Computed values

Formula & Symmetry & Theory & m$_h$* (∥ c) [m_e] & Hole eff. mass (a direction) [m_e] & Hole effective mass along [010] [m_e] \\
\hline
Rb2LiCuCl4 & Fddd & r2SCAN+rVV10 & 3.7 & 7.1 & 14 \\